Calculated properties

orthorhombic Eu2GeB2O8 (Pbcn, No. 60) by DFT (r2SCAN) → electron density-of-states effective mass 6.4 mₑ, CB effective density of states at 300 K 4e+20 cm⁻³, CB1–CB2 separation within the CBM spin channel 0.00 eV, absolute energy difference between the majority- and minority-spin conduction band edges 3.86 eV, effective mass (holes) 4.0 mₑ, hole density-of-states effective mass 2.2 mₑ
Eu3Y(PO4)4 (Cm) by DFT (r2SCAN) → energy above the convex hull 5 meV per atom, E_coh per atom 5.95 eV/atom, crystallographic density D_x 5.12 g cm⁻³
tetragonal AgAl2Se4 (I-4, No. 82) by r2SCAN+rVV10 → DOS at E_F 0.52 per eV per atom
Chevrel-phase YbMo6S8 by DFT (r2SCAN) → volume-specific absorption cross-section σ_abs/V of a small sphere in H₂O (400–700 nm) 8.0 μm²/μm³, volume-specific absorption cross-section σ_abs/V of a small sphere in H₂O (700–1350 nm) 1.5 μm²/μm³
SrMnF6 (R-3m) by r2SCAN+U → single-crystal elastic constant C11 98.7 GPa, single-crystal elastic constant C12 57.3 GPa, single-crystal elastic constant C13 38.6 GPa, single-crystal elastic constant C33 150 GPa, single-crystal elastic constant C44 28.8 GPa, single-crystal elastic constant C14 2.1 GPa
hexagonal Mg2Al3B10 (P6/mmm, No. 191) by DFT (r2SCAN) → CIE L* 71, a* coordinate in CIELAB color space -2, b* (CIELAB color) -1, CIELAB chroma C* 3
monoclinic C6H18Cl4MnN2 (P21/c, No. 14) by r2SCAN+rVV10 shifted to the HSE06 gap → refractive index at 589 nm for light polarized at 19° to a 1.58, refractive index n for 589 nm light polarised at 16° to the c axis 1.60, n (E ∥ b, λ = 589 nm) 1.61
ScAu/4H-SiC(000-1) metal-semiconductor junction by DFT (r2SCAN) → interface energy per unit area 1.38 J/m^2
cubic Eu2GdUO6 (Fm-3m, No. 225) by hybrid DFT (HSE06) → max. abs. magnetic moment per Eu atom (within atomic spheres) 6.94 μB, max. abs. magnetic moment per Gd atom (within atomic spheres) 6.83 μB, max. abs. magnetic moment per U atom (within atomic spheres) 0.86 μB
monoclinic La8Zn2Al (C2/m, No. 12) by DFT (r2SCAN) → product of resistivity and electron mean free path along the least favourable axis 34.6 ×10⁻¹⁶ Ω m²
monoclinic Pd5Si (Cm, No. 8) by DFT (r2SCAN) → single-crystal elastic constant C11 271 GPa, single-crystal elastic constant C12 124 GPa, single-crystal elastic constant C13 117 GPa, single-crystal elastic constant C22 236 GPa, single-crystal elastic constant C23 138 GPa, single-crystal elastic constant C33 196 GPa
cubic Li4YMg12Al12 (I-43m, No. 217) by DFT (r2SCAN) → modulus of rigidity (G) 35 GPa, E 86 GPa
zinc-blende GaAs (F-43m), on the r2SCAN structure by diffusion Monte Carlo → binding energy per atom relative to free atoms 3.36 eV/atom [measured: cohesive energy 146 kcal/mol (ZnS type, atomization enthalpy at 298 K, thermochemical cycle)]
tetragonal SrPt2In7 (I4/mmm, No. 139) by DFT (r2SCAN) → spectral extent of optical hyperbolicity 0.00 eV, ⟨ε_2^inter⟩ (800–2500 nm) 38
orthorhombic LiBiO2 (Ibam, No. 72) by r2SCAN+rVV10 → E_exfol 30.3 meV/Å^2, exfoliation energy per atom 47 meV per atom, monolayer ionization potential 5.31 eV, monolayer electron affinity χ 2.33 eV
orthorhombic ScNi6Al6 (Immm, No. 71) by DFT (r2SCAN) → single-crystal elastic constant C11 299 GPa, single-crystal elastic constant C12 73.5 GPa, single-crystal elastic constant C13 88.9 GPa, single-crystal elastic constant C22 341 GPa, single-crystal elastic constant C23 70.9 GPa, single-crystal elastic constant C33 308 GPa
Zr2NiGe (P21/m) by HSEsol → atomic volume 17.4 Å³ per atom
Pmc21 AlGaN2(010) [wurtzite (10-10)] with a Fm-3m Pt(100) overlayer by r2SCAN+rVV10 (remark: this method failed a lab check: work of separation) → interface separation energy 3.00 J/m^2
tetragonal AgIn2PSe2 (I-4m2, No. 119), P antisite on the Se site (PSe), in the growth that favours it most by r2SCAN+rVV10 with HSE06 band edges → defect formation energy of the +1 charge state for E_F at the valence band edge 1.24 eV, defect formation energy of the 0 charge state for E_F at the valence band edge 0.78 eV, defect formation energy of the -1 charge state for E_F at the valence band edge 1.45 eV
Hf4CoN2 (Cmcm) by DFT (r2SCAN) → modulus of rigidity (G) 130 GPa, E 320 GPa
monoclinic K3Na2ReO6 (C2/m, No. 12) by DFT (r2SCAN) → magnitude of the Re quadrupole coupling constant 85.5 MHz, highest-frequency Re NQR line 25.6 MHz
trigonal BaSi2 (P-3m1, No. 164), neutral H interstitial (H(i)), 27-atom cell, Ba-rich by PET-OMAD-S (machine-learned potential) → formation enthalpy 0.00 eV
Zn2SiO4-V (Imma, No. 74) by DFT (r2SCAN) → ratio of bulk to shear moduli (K/G) 2.53, speed of longitudinal sound waves 7.35 km/s, transverse sound velocity 3.74 km/s, mean sound velocity v_m 4.19 km/s, Debye characteristic temperature 581 K, minimum lattice contribution to the thermal conductivity 1.8 W m-1 K-1 [measured: Zn2SiO4 (willemite, R-3): Debye temperature 815 K (298 K, calorimetric, effective value from room-temperature heat capacity)]
CsGa3 (I-4m2), at 600 K by DFT (r2SCAN) → median phonon mean free path for heat conduction 14 nm, median group velocity of heat-carrying phonons 2.0 km/s, median phonon scattering time for heat-carrying modes 6.3 ps